DFT results

Co4NiRh2Pt2 (C2/m) by r²SCAN -> mean net atomic charge of Co from Bader analysis 0.37 e, mean net atomic charge of Ni from Bader analysis 0.21 e, mean net atomic charge of Rh from Bader analysis -0.25 e, mean net atomic charge of Pt from Bader analysis -0.59 e
Cs2KCd2Br7 (I4/mmm) by r2SCAN+rVV10 -> mean net atomic charge of Cs from Bader analysis 0.85 e, mean net atomic charge of K from Bader analysis 0.90 e, mean net atomic charge of Cd from Bader analysis 1.09 e, mean net atomic charge of Br from Bader analysis -0.68 e
C8H14B2F8N2 (P21/c) by r2SCAN+rVV10 -> mean net atomic charge of C from Bader analysis 0.36 e, mean net atomic charge of H from Bader analysis 0.12 e, mean net atomic charge of B from Bader analysis 2.51 e, mean net atomic charge of N from Bader analysis -1.30 e, mean net atomic charge of F from Bader analysis -0.86 e
NdScSi (I4/mmm) by r²SCAN -> mean net atomic charge of Nd from Bader analysis 1.26 e, mean net atomic charge of Sc from Bader analysis 1.09 e, mean net atomic charge of Si from Bader analysis -2.26 e
Sc4Mg2Zr (Cmmm) by r²SCAN -> mean net atomic charge of Sc from Bader analysis 0.50 e, mean net atomic charge of Mg from Bader analysis -0.36 e, mean net atomic charge of Zr from Bader analysis -1.27 e
SiH2S (Pmmn) by r2SCAN+rVV10 -> mean net atomic charge of Si from Bader analysis 2.73 e, mean net atomic charge of H from Bader analysis -0.67 e, mean net atomic charge of S from Bader analysis -1.39 e
FeIrSb6 (C2/m) by r2SCAN+rVV10 -> mean net atomic charge of Fe from Bader analysis 0.06 e, mean net atomic charge of Ir from Bader analysis -0.89 e, mean net atomic charge of Sb from Bader analysis 0.14 e
CsU2O4F5 (Cmcm) by r²SCAN -> mean net atomic charge of Cs from Bader analysis 0.94 e, mean net atomic charge of U from Bader analysis 3.20 e, mean net atomic charge of O from Bader analysis -0.91 e, mean net atomic charge of F from Bader analysis -0.74 e
Mg4Rh2AgAu (R-3m) by r²SCAN -> mean net atomic charge of Mg from Bader analysis 1.59 e, mean net atomic charge of Rh from Bader analysis -1.69 e, mean net atomic charge of Ag from Bader analysis -1.21 e, mean net atomic charge of Au from Bader analysis -1.78 e
La2Pd4ZnGe3 (P-4m2) by r²SCAN -> mean net atomic charge of La from Bader analysis 1.61 e, mean net atomic charge of Pd from Bader analysis -0.77 e, mean net atomic charge of Zn from Bader analysis 0.23 e, mean net atomic charge of Ge from Bader analysis -0.13 e
SrMg2Zn2 (C2/m) by r²SCAN -> mean net atomic charge of Sr from Bader analysis 1.33 e, mean net atomic charge of Mg from Bader analysis 0.95 e, mean net atomic charge of Zn from Bader analysis -1.61 e
LaCeSi3 (Cmcm) by r²SCAN -> mean net atomic charge of La from Bader analysis 1.38 e, mean net atomic charge of Ce from Bader analysis 1.23 e, mean net atomic charge of Si from Bader analysis -0.87 e
Y3Ag3ZrSe8 (R-3m) by r2SCAN+rVV10 -> mean net atomic charge of Ag from Bader analysis 0.44 e, mean net atomic charge of Y from Bader analysis 1.95 e, mean net atomic charge of Zr from Bader analysis 2.10 e, mean net atomic charge of Se from Bader analysis -1.16 e
CsRb4H5 (Immm) by r2SCAN+rVV10 -> mean net atomic charge of Cs from Bader analysis 0.75 e, mean net atomic charge of Rb from Bader analysis 0.77 e, mean net atomic charge of H from Bader analysis -0.77 e
Na2U2HfS6 (C2/m) by r²SCAN -> mean net atomic charge of Na from Bader analysis 0.87 e, mean net atomic charge of U from Bader analysis 1.94 e, mean net atomic charge of Hf from Bader analysis 2.19 e, mean net atomic charge of S from Bader analysis -1.30 e
LaPtSb (P63/mmc) by r2SCAN+rVV10 -> mean net atomic charge of La from Bader analysis 1.65 e, mean net atomic charge of Pt from Bader analysis -1.25 e, mean net atomic charge of Sb from Bader analysis -0.41 e
Ag6Au2Zn (C2/m) by r²SCAN -> mean net atomic charge of Ag from Bader analysis 0.05 e, mean net atomic charge of Au from Bader analysis -0.41 e, mean net atomic charge of Zn from Bader analysis 0.51 e
V3PdPt4 (Pmmm) by r²SCAN -> mean net atomic charge of V from Bader analysis 1.21 e, mean net atomic charge of Pd from Bader analysis -0.21 e, mean net atomic charge of Pt from Bader analysis -0.86 e
YAm6O12 (R-3) by r²SCAN -> mean net atomic charge of Y from Bader analysis 2.22 e, mean net atomic charge of Am from Bader analysis 2.21 e, mean net atomic charge of O from Bader analysis -1.29 e
Rb4ZnBi2 (R-3m) by r2SCAN+rVV10 -> mean net atomic charge of Rb from Bader analysis 0.72 e, mean net atomic charge of Zn from Bader analysis -0.15 e, mean net atomic charge of Bi from Bader analysis -1.37 e
Y2Pd5Zn2In (P4/mbm) by r²SCAN -> mean net atomic charge of Y from Bader analysis 1.76 e, mean net atomic charge of Pd from Bader analysis -0.81 e, mean net atomic charge of Zn from Bader analysis 0.06 e, mean net atomic charge of In from Bader analysis 0.40 e
Si3C (P-4m2) by r²SCAN -> mean net atomic charge of Si from Bader analysis 0.85 e, mean net atomic charge of C from Bader analysis -2.54 e
Pd6GeBi2 (Immm) by r²SCAN -> mean net atomic charge of Pd from Bader analysis -0.26 e, mean net atomic charge of Ge from Bader analysis 0.53 e, mean net atomic charge of Bi from Bader analysis 0.52 e
Gd3ZnO (Pm-3m) by r²SCAN -> mean net atomic charge of Gd from Bader analysis 1.10 e, mean net atomic charge of Zn from Bader analysis -1.80 e, mean net atomic charge of O from Bader analysis -1.51 e